First-principles data

r²SCAN gives CsV3Pb4Bi (P6/mmm) a unit cell volume of 268.2 Å³ and a number of atoms in the cell of 9.